{"formula": "tetragonal BiBrO2Sn", "sg": "I4mm", "xc": "HSE06+D3", "unit cell volume [Å³]": 188.4, "number of formula units Z": 2}
{"formula": "hexagonal copper monosulfide", "sg": "P-6m2", "xc": "r2SCAN+rVV10", "unit cell volume [Å³]": 99.42, "number of atoms in the cell": 6}
{"formula": "paraelectric LiNbO3", "sg": "R-3c", "xc": "PBE", "unit cell volume (hexagonal axes, Z = 6) [Å³]": 325.7}
{"formula": "orthorhombic intermetallic Mg2LaNi", "sg": "Cmcm", "xc": "BEEF-vdW", "unit cell volume [Å³]": 364.4, "number of atoms in the cell": 16, "volume per atom [Å³]": 22.78}